DFT results

Within PBEsol, tetragonal LaPt3P (space group P4mm) is found to have a resistivity ρ at 300 K of 37.0 micro-ohm cm.

A substitutional Ho impurity at the Ge site in trigonal ordered Ge0.25Si0.75O2 (space group P3221) was studied in HSE06 (remark: 4f levels left out), where its triple donor level (3+/2+) above Ev equals 0.96 eV and its triple donor level (3+/2+) below Ec equals 6.01 eV.

The (001) surface of CaCu4P2 (space group P42/mnm) (9.4 Å film) was studied in SOGGA, where its E_vac − EF equals 4.08 eV.

Within r2SCAN+rVV10 with HSE06 band edges, a substitutional Cr impurity at the Al site in monoclinic ordered AgAlTe1.5S0.5 (space group C2) is found to have a photoluminescence linewidth at 300 K for recombination of a valence-band hole with the defect in charge state -1 of 0.23 eV.

Within HSE06, a P-on-Zn antisite in chalcopyrite ZnSiP2 (space group I-42d) is found to have a triple donor level (3+/2+) above Ev of 0.20 eV, a triple donor level (3+/2+) below Ec of 1.79 eV, a double donor level (2+/1+) above Ev of 0.57 eV, a double donor level (2+/1+) below Ec of 1.42 eV, a donor level (1+/0) above Ev of 1.36 eV and a donor level (1+/0) below Ec of 0.63 eV.

Within r2SCAN, the 119Sn Mössbauer spectrum of Be2Sn2As3P (space group C2) is found to have an isomer shift (IS) at the Sn site relative to CaSnO3 or SnO2 of 1.76 mm/s, a tin quadrupole splitting Δ of -0.13 mm/s, a Vzz at the Sn nucleus of 1.37 ×10²¹ V/m² and a η of the EFG at Sn of 0.90.

Within r2SCAN+rVV10, cubic C(100) covered by C15 YPt2(100) is found to have a shortest interfacial contact distance of 2.09 angstrom.

Wadsley–Roth Nb12WO33 was studied in r2SCAN shifted to the HSE06 gap, where its static index of refraction (electronic only) equals 2.18, its high-frequency dielectric constant ε∞ equals 4.77, its real part of the complex refractive index at 589 nm equals 2.26, its long-wavelength refractive-index anisotropy equals 0.053, its birefringence value (Δn) at λ = 589 nm equals 0.059 and its constringence equals 21.

A Sb-on-S antisite in orthorhombic CoSbS3 (space group Pnma) (Wyckoff 4c, x = 0.5, y = 0.25, z = 0.6, in the chemical potential limit that most favors the defect) was studied in r2SCAN with HSE06 band edges (remark: further charges may be stable), where its formation energy with the Fermi level at midgap equals 1.94 eV.

Within r2SCAN, orthorhombic Sr2AgGe3 (space group Fmmm) is found to have a rigidity modulus of 38.9 GPa, an E of 94.2 GPa, a negative ratio of transverse to axial strain of 0.21, a density of 5.49 g/cc, an inverse volume compressibility of 51.8 GPa and a Ranganathan–Ostoja-Starzewski anisotropy index of 0.50.

Ga2SeS2 (space group Cc) was studied in r2SCAN, where its static k value equals 9.6.

cubic CdSe(110) covered by orthorhombic BaPd(010) was studied in r2SCAN+rVV10, where its shortest interfacial contact distance equals 2.49 angstrom and its interface dipole potential equals -2.61 eV.

Within r2SCAN+U, perovskite CdVO3 is found to have an energy above the ground-state hull of 45 meV/atom and a density of 6.58 g/cc.

Within GW (G₀W₀@r2SCAN), monoclinic Ca3Ga2P4 (space group C2/c) is found to have a theoretical minimum direct band gap of 2.12 eV, a Z(VBM) of 0.76, a quasiparticle renormalization factor Z at the CBM of 0.78, a theoretical band gap including spin-orbit coupling of 2.01 eV and a theoretical minimum direct band gap with spin-orbit coupling of 2.11 eV.

Within r2SCAN, tetragonal TiPt12Zn3 (space group P4/mmm) is found to have a Ti 3d partial density of states at the Fermi level per eV per Ti atom of 0.39, a Pt 5d partial density of states at the Fermi level per eV per Pt atom of 0.81 and a Zn 3d partial density of states at the Fermi level per eV per Zn atom of 0.014.

Within r2SCAN, tetragonal LaYN2 (space group P4/mmm) is found to have a rigidity modulus of 92 GPa and an E of 228 GPa.

P15Si5Te50S30 glass was studied in r2SCAN+rVV10 (remark: a learned potential made the glass; the alloy has partly unmixed; this method failed its lab check; its conductivities tend to be low), where its AF thermal conductivity at 100 K equals 0.128 W/m-K, its AF thermal conductivity at 150 K equals 0.135 W/m-K, its AF thermal conductivity at 200 K equals 0.139 W/m-K, its AF thermal conductivity at 250 K equals 0.140 W/m-K, its AF thermal conductivity at 400 K equals 0.142 W/m-K and its AF thermal conductivity at 500 K equals 0.143 W/m-K.

Within r2SCAN, hexagonal ZrPd3 (space group P63/mmc) is found to have an elastic stiffness constant C11 of 306 GPa, an elastic stiffness constant C12 of 130 GPa, an elastic stiffness constant C13 of 123 GPa, an elastic stiffness constant C33 of 307 GPa and an elastic stiffness constant C44 of 48.2 GPa.

Within r2SCAN, cubic La3TlC (space group Pm-3m) is found to have a rigidity modulus of 39.2 GPa, an E of 96.2 GPa, a negative ratio of transverse to axial strain of 0.23, a density of 7.29 g/cc, an inverse volume compressibility of 59.1 GPa and a Ranganathan–Ostoja-Starzewski anisotropy index of 0.01.

Within r2SCAN, Ca2Nb2O7 (space group P-1) is found to have a Ca-projected mean phonon frequency of 203 1/cm, a Nb-projected mean phonon frequency of 272 1/cm and an O-projected mean phonon frequency of 421 1/cm.

rhombohedral MgPb3SnS5 (space group R3m) was studied in r2SCAN, where its electron effective mass equals 0.28 m0.

Within r2SCAN+rVV10 shifted to the HSE06 gap, tetragonal CdIn2F4 (space group I4/mmm) is found to have a static index of refraction (electronic only) of 2.62, a high-frequency dielectric constant ε∞ of 6.84, a real part of the complex refractive index at 589 nm of 3.41, a long-wavelength refractive-index anisotropy of 0.431, a birefringence value (Δn) at λ = 589 nm of 0.431 and a photon energy at which the direct absorption coefficient reaches 1 μm⁻¹ of 1.97 eV.

Within r2SCAN, hexagonal LaPtCu4 (space group P-6m2) is found to have an ε′(633 nm) of -5.2 and an imaginary permittivity ε″ at 633 nm of 13.

Within r2SCAN+D3(BJ), trigonal TaPt2S3Se3 (space group P3m1) is found to have a cell length a of 3.563 angstrom, a cell parameter along the c axis of 16.84 angstrom, a density of 8.113 g/cc, a mean nearest-neighbour distance of 2.462 angstrom, a min. Pt–1NN distance of 2.399 angstrom and a d_max from Pt to its first coordination shell of 2.474 angstrom.

Within G₀W₀@HSE06, monoclinic NbS2Cl2 (space group C2/m) (at the r2SCAN+rVV10 geometry) is found to have a theoretical minimum direct band gap of 3.14 eV.

Within r2SCAN, rhombohedral CuInTe2 (space group R3m) is found to have a mean density of states in a window of roughly ±0.2 eV centred on EF of 0.094 states/eV per atom and a ΔE (vs. I-42d phase) of 51.10 meV/atom.

Within PBEsol, orthorhombic Hf3Zr2In3 (space group Immm) is found to have an E_f of -0.24 eV atom⁻¹.

Within r2SCAN+U, CaFeF5 (space group P21/c) is found to have a u_rms(F) along a at 298 K of 0.135 angstrom, a F rms displacement from equilibrium along b, ⟨u_b²⟩^(1/2), at 298 K of 0.136 angstrom and a r.m.s. amplitude of thermal vibration of F along the c-axis at T = 298 K of 0.133 angstrom.

Within r2SCAN+rVV10, orthorhombic Ca3AlSb3 (space group Pnma) is found to have a volume per atom of 29.3 A^3/atom.

Within r2SCAN, tetragonal HoRu4B4 (space group I41/acd) is found to have an optical reflectivity R at 450 nm of 53 %, an optical reflectivity R at 550 nm of 56 %, an optical reflectivity R at 633 nm of 56 % and an optical reflectivity R at 650 nm of 56 %.

orthorhombic Y2RuIrZn (space group Imm2) was studied in r2SCAN, where its interband contribution to ε2 at 3 eV equals 17 and its interband contribution to ε2 at 5 eV equals 6.1.

Within r2SCAN, Ba2MnZn2As2O2 (space group I4/mmm) (-1% biaxial strain in the (001) plane) is found to have a lowest zone-centre optic mode frequency (negative when imaginary) of 63.54 1/cm.